ScHfZr6 (P-6m2), Ta substituting for Zr (site 1 of 2), 1 in 18
functional: r2SCAN meta-GGA
DOS near E_F (about ±0.4 eV): 0.863 states/eV per atom

FePd6Bi (Fm-3m)
functional: r2SCAN with spin–orbit coupling
orbital magnetic moment of palladium with spins along [1 −1 0]: 0.013 Bohr magnetons

Rb3Hg2MnCl9 (P-3m1)
functional: r2SCAN+U+rVV10
separation of the two highest valence bands in the VBM spin channel: 0.28 eV

NiPtF2 (R-3m)
functional: r2SCAN+U+rVV10
log-log slope of magnetic moment versus volume: 0.11
bulk modulus B: 34.7 GPa

rocksalt CeS
functional: HSE06 hybrid DFT
DOS near E_F (about ±0.2 eV): 0.631 states/eV per atom
mean carrier speed at the Fermi energy: 2.235 10⁵ m/s
Voigt–Reuss–Hill shear modulus: 54.02 GPa
Young's modulus (Voigt–Reuss–Hill average): 137.2 GPa
elastic modulus C11: 267.2 GPa
elastic modulus C12: 15.16 GPa

BaCuSi2P3 (P2_1/m)
functional: r2SCAN shifted to the HSE06 gap
calculated blueshift of the absorption onset from the bandgap: 0.95 eV
optical absorption edge at 10 μm⁻¹ (direct transitions only): 2.67 eV
linear absorption coefficient (direct transitions, 589 nm): 1.1 per μm
ideal PCE at 0.5 μm absorber thickness (direct transitions only): 9.8 %

SrCa2Fe6As6 (C2/m)
functional: r2SCAN meta-GGA
formation energy from the elements: -0.60 eV atom⁻¹

Sc2Ru3Zn (R-3m)
functional: r2SCAN meta-GGA
imaginary dielectric function ε_2 (interband only) at 3 eV: 16
imaginary dielectric function ε_2 (interband only) at 5 eV: 6.9

W2Ni5Ir2 (P-1)
functional: r2SCAN meta-GGA
imaginary dielectric function ε_2 (interband only) at 3 eV: 26
imaginary dielectric function ε_2 (interband only) at 5 eV: 9.2

CsK2MnCl8 (P2/m)
functional: r2SCAN+U+rVV10
DOS at E_F: 0.045 per eV per atom

La4N2S3 (Pnnm)
functional: r2SCAN meta-GGA
mass density: 5.25 g/cm3
decomposition energy (negative if stable): -47 meV/atom
E_coh: 6.01 eV atom⁻¹

GeS2 (Ibam), T = 300 K
functional: r2SCAN+rVV10
intragrain lattice thermal conductivity along a for a grain size of 100 nm: 0.71 W m⁻¹ K⁻¹
grain-interior phonon thermal conductivity parallel to b at 100 nm grain size: 0.95 W m⁻¹ K⁻¹
lattice contribution to the thermal conductivity along c within one grain of size 100 nm: 14 W m⁻¹ K⁻¹

Ag2PO3F (C2/c), (100) surface, ending in O (out of OF) over P, O, F (out of OF) and Ag
functional: r2SCAN meta-GGA
tensile surface stress τ averaged over in-plane directions: -0.3 N/m

CuHg2GaTe4 (I-42m), neutral Cu-site vacancy, Cu-rich growth conditions
functional: r2SCAN+rVV10
E_form: 0.10 eV

SrAu4Ga8Si (P4mm)
functional: r2SCAN meta-GGA
ε′(633 nm): -4.3
ε″(633 nm): 22

Ti2Mn2Ir2ZnAl (P-4m2), neutral Al-site vacancy, periodic cell with 32 atoms
functional: r2SCAN meta-GGA
remark: doubtful
average outward displacement of the defect's nearest neighbors: -0.196 Å
displacement d_max of the most displaced host atom: 0.429 Å

Ti2Cd (I4/mmm)
functional: r2SCAN meta-GGA
free-carrier plasma energy without interband screening: 3.28 eV
smallest principal Drude plasma energy ħω_p: 3.04 eV
energy of the lowest plasmon mode: 12.38 eV
solar absorptance at zero transmittance: 40 %
light transmittance τ_v of a 10 nm layer: 18 %
energy width ΔE of the hyperbolic window: 0.00 eV

RbVO2(IO3)2 (P-1), holes
functional: HSE06 with spin–orbit coupling
remark: The holes are so heavy that they may hop rather than move in bands, which the calculation assumes
Seebeck coefficient S at room temperature and doping concentration 1e+18 cm⁻³: 742 uV/K
Seebeck coefficient S at room temperature and doping concentration 1e+19 cm⁻³: 543 uV/K
Seebeck coefficient S at room temperature and doping concentration 1e+20 cm⁻³: 344 uV/K
Seebeck coefficient S at room temperature and doping concentration 1e+21 cm⁻³: 134 uV/K

LuHfC2 (R-3m)
functional: G0W0@r2SCAN
G0W0 quasiparticle lifetime of electrons 2 eV above the Fermi level: 9.1 fs
electron IMFP at 2 eV (G0W0): 8.7 nm
electron IMFP at 5 eV (G0W0): 2.5 nm
τ_h at 2 eV (G₀W₀): 2.6 fs
inelastic scattering length of holes at 2 eV in the G0W0 approximation: 0.7 nm

C12H17OP (P2_1)
functional: r2SCAN meta-GGA
r2SCAN-calculated gap in the absence of spin-orbit effects: 4.07 eV

TiNbAs (Pnma)
functional: r2SCAN with the coupling to phonons
Sommerfeld constant γ from r2SCAN: 4.71 mJ/(mol K²)

Ga5P3Se2S (Pmm2)
functional: r2SCAN meta-GGA
remark: signs depend on the cell's orientation
purely electronic Pockels coefficient r51: 2.35 pm/V
purely electronic Pockels coefficient r13: 2.29 pm/V
purely electronic Pockels coefficient r23: -2.47 pm/V
purely electronic Pockels coefficient r42: -2.46 pm/V
purely electronic Pockels coefficient r33: 0.39 pm/V

KTbO2 (R-3m)
functional: HSE06 hybrid DFT
remark: 4f levels left out
calculated smallest direct gap: 5.64 eV

Sc3IrIn3Sn2 (P-62m)
functional: r2SCAN meta-GGA
bare plasma frequency ω_pl: 2.67 eV
root-mean-square Fermi velocity: 4.48 ×10⁵ m/s
λ × ρ_0: 32.0 ×10⁻¹⁶ Ω m²
minimum unscreened plasma frequency: 2.64 eV
maximum plasma frequency: 2.73 eV
resistivity × MFP along the best axis: 26.3 ×10⁻¹⁶ Ω m²

CaZrIrO6 (P-31c)
functional: r2SCAN meta-GGA
energy above the hull (EAH): 75 meV/atom
E_coh: 5.82 eV atom⁻¹
mass density: 5.77 g/cm3
formation energy per atom including spin-orbit coupling: -2.281 eV atom⁻¹

Hf2Zr3Rh (Cmmm)
functional: r2SCAN meta-GGA
maximum ρλ over the transport axes: 18.8 ×10⁻¹⁶ Ω m²

SrPd2Bi2 (001) (P2_1/m), terminated by half a layer of Sr, with Bi beneath
functional: r2SCAN+rVV10
WF: 2.39 eV

Ti2GaN MAX phase
functional: vdW-DF2
elastic modulus C33: 237 GPa
elastic modulus C44: 98.8 GPa
elastic modulus C66: 92.6 GPa

AgCu (P4/nmm), using the RhCu cell parameters
functional: MS0
remark: doubtful
mean carrier speed at the Fermi energy: 10.32 10⁵ m/s

RbCeCoF6 (Imma)
functional: r2SCAN+U
zz component of the Rb electric-field-gradient tensor in its principal axis system: -3.91 ×10²¹ V/m²
electric field gradient asymmetry η at the rubidium nucleus: 0.61
unsigned quadrupole coupling constant (QCC) of Rb: 12.6 MHz
max. NQR freq. (Rb): 6.68 MHz
zz component of the Co electric-field-gradient tensor in its principal axis system: -8.58 ×10²¹ V/m²
electric field gradient asymmetry η at the cobalt nucleus: 0.85

In3GaP4 (P-43m), substitutional O impurity at the P site, Δμ at the growth limit of lowest defect ΔH_f
functional: r2SCAN with HSE06 band edges
formation energy at the VBM for charge state +1: 0.84 eV
formation energy at the VBM for charge state 0: 2.04 eV
formation energy at the VBM for charge state -1: 3.30 eV
formation energy at the VBM for charge state -2: 5.54 eV

CaTa2O6 (P4/mmm)
functional: DFT (PBEsol)
one-third of the trace of the high-frequency dielectric tensor: 5.230
direction-averaged n(0): 2.287
birefringence Δn (n_e − n_o): -0.003